Simulation summary

DFT-PBEsol predicts that ordered Cs₀.₅K₀.₅S (Imm2) has a cell volume per atom of 37.1 Å³ per atom.
DFT-r2SCAN predicts that RbCo₃O₆ (C2/m) has a cell volume per atom of 13.5 Å³ per atom.